Se₂Sn [R3̄m], +3% [112̄0] uniaxial strain, lateral dimensions fixed / vdW-DF-cx / computed band gap 0.0 eV; vs observed: unstrained Se2Sn (trigonal, P-3m1): band gap = 0.97 eV
CrFe₃Nb₂ [P6₃/mmc], Hf on the Nb site (Hf_Nb), 1 of 12 replaced / r²SCAN (remark: doubtful) / lattice constant a 4.895 Å / lattice constant c 7.997 Å / mean distance from the doped site to its 16 nearest neighbours 2.914 Å / change in volume per atom 0.443 %
Ce₄O₁₀U [I4/m] / r²SCAN+U / magnetisation 0.12 T / spin polarisation at Fermi level 100 %
BNbNi [C2/m] / r²SCAN / permittivity at 633 nm (ε1) 3.8 / permittivity at 633 nm (ε2) 21
BBiO₃ [P2₁/c] / r²SCAN / energy above hull 0.0 meV/atom / cohesive energy 5.38 eV/atom / density 6.77 g/cm³ / formation energy with spin-orbit coupling -1.885 eV/atom
CdSnAsP [I212121], at 300 K / r²SCAN+rVV10 / lattice thermal conductivity (a) 10 W/(m K) / lattice thermal conductivity (b) 11 W/(m K) / lattice thermal conductivity (c) 10 W/(m K)
BiNbSe [C2/m] / r²SCAN / volume 24 Å³/atom
HfO₈Ti₂Zr [Cm], -0.8% equibiaxial strain in (001) / GLLB-SC (remark: doubtful) / hole mass (harmonic mean over directions) 1.144 m_e
BrCl₅Ru [C2/c], ruthenium-99 Mössbauer spectra / r²SCAN+rVV10 / isomer shift against Ru metal (Ru) -0.40 mm/s / quadrupole coupling (Ru) 0.53 mm/s / field gradient Vzz (Ru) 6.83 ×10²¹ V/m² / field gradient's asymmetry (Ru) 0.41
amorphous As43Se57 / HSE (remark: a learned potential made the glass) / computed gap without tail states 2.128 eV
Bi₂O₁₁Te₄ [P2₁/c] / r²SCAN / mean electron effective mass 1.60 m_e
GeSiTe3 [P-1], (001) surface / r²SCAN+rVV10 / surface ionization energy 5.4 eV
ZnTe [F-43m], Ni migration by the interstitial mechanism, zinc-blende, charge +1, unpaired electrons: 1 / r²SCAN (remark: By the program's test, r2SCAN's top is a crossing of two electronic states, and not a smooth saddle) / migration barrier (in all three dimensions) 0.17 eV
La₅Pt [Cm] / r²SCAN / resistivity times mean free path along worst axis 57.4 ×10⁻¹⁶ Ω m² / spin polarisation of current -4 %
CdO₆PbY₂ [R3] / r²SCAN / density 6.864 g/cm³ / mean distance to the nearest neighbour 2.198 Å / lattice constant a 5.735 Å / lattice constant c 15.12 Å / mean distance from the Y site to its 6 nearest neighbours 2.289 Å
Hf2TiIn3 [Cmmm] / r²SCAN / Neel temperature 243 K / mean field temperature 307 K / Curie Weiss temperature -103 K
glassy Sn₀.₅₁Ga₀.₂₇Si₀.₁₂Zn₀.₁O₁.₇₆₅ / r²SCAN+rVV10 (remark: a learned potential made the glass; this method failed its lab check; its conductivities tend to be low) / Allen-Feldman thermal conductivity (100 K) 0.423 W/(m K) / Allen-Feldman thermal conductivity (150 K) 0.565 W/(m K) / Allen-Feldman thermal conductivity (200 K) 0.661 W/(m K) / Allen-Feldman thermal conductivity (250 K) 0.729 W/(m K) / Allen-Feldman thermal conductivity (400 K) 0.835 W/(m K) / Allen-Feldman thermal conductivity (500 K) 0.868 W/(m K)
BiF₆Na [R3̄] / PBEsol+D3(BJ) / computed smallest direct gap 3.242 eV
MgSeSn₄Te₄ [I4mm] / HISS / computed smallest direct gap 0.279 eV
Ac₂AsH₂I [P3̄m1] / r²SCAN / quadrupole coupling size (I) 209 MHz / highest NQR line (I) 62.6 MHz
O₄SiZn₂ [I4̄2d] / r²SCAN+U, scaled to measurement / energy of Mn²⁺'s emission from r2SCAN+U 2.31 eV
GaBNP [P3m1], at 4 GPa / r²SCAN / lowest optical phonon at the zone centre (negative if imaginary) 170.8 cm⁻¹ / mean lattice thermal conductivity at 300 K 163.0 W/(m K) / lattice thermal conductivity across the c axis at 300 K 188.6 W/(m K) / lattice thermal conductivity along the c axis at 300 K 111.8 W/(m K) / mean lattice thermal conductivity at 300 K with a single isotope of each element 175.9 W/(m K)
L12 NbRu3 [Pm-3m], Mn substituting for Nb, 1 in 8 / GGA-PBEsol (remark: doubtful) / substitution energy 1.2 eV
copper tungsten sulfide (001)/lanthanum nitride (100) heterojunction / r²SCAN+rVV10 with HSE06 band edges / valence offset (film less substrate) -1.65 eV / conduction offset (film less substrate) 0.01 eV
B₂DyRu₃ [P6/mmm] / r²SCAN / unscreened plasma energy of free electrons 4.55 eV / least unscreened plasma energy over polarisations 3.96 eV / plasmonic quality −ε1/ε2 at 633 nm 0.29 / sunlight absorbed by an opaque piece 38 % / daylight through a 10 nm film 33 % / mean interband ε2 from 800 to 2500 nm 44
STeZr [C2/m] / r²SCAN+rVV10 / field gradient Vzz (S) 1.05 ×10²¹ V/m² / field gradient's asymmetry (S) 0.17 / quadrupole coupling size (S) 1.75 MHz / highest NQR line (S) 0.881 MHz
CrCu₂S₄ [Imma] / r²SCAN / volume 17 Å³/atom
NiRh₂Sc [P4/mmm] / r²SCAN / permittivity at 633 nm (ε1) -6.5 / permittivity at 633 nm (ε2) 18
NbO₄V [P2₁/c] / r²SCAN+U / elastic constant (C44) 143 GPa / elastic constant (C55) 98.4 GPa / elastic constant (C66) 183 GPa / elastic constant (C15) 24.7 GPa / elastic constant (C25) -25.9 GPa / elastic constant (C35) 11.2 GPa
LiO₂Ta [R3m] / HSE / computed least direct gap 2.76 eV / computed band gap with spin-orbit coupling 2.53 eV / density 9.55 g/cm³ / energy above competing phases 25 meV/atom
(110) Cr₃V₅ surface [P4/mmm], 10.2 Å thick layer / GGA-PBEsol / work function 4.9 eV
silver aluminum selenide (110)/beryllium oxide (101̄0) heterojunction / r²SCAN+rVV10 with HSE06 band edges / valence offset (film less substrate) 3.19 eV / conduction offset (film less substrate) -4.09 eV